## palladium niobium selenide (Pd₃Nb₂Se₈) in No. 55
PET-OMat-S (machine-learned potential) results
unit cell volume (Z = 2): 635.3 Å³

## Ge₃SiO₈ in No. 12
PBE results
unit cell volume (24 atoms): 224.2 Å³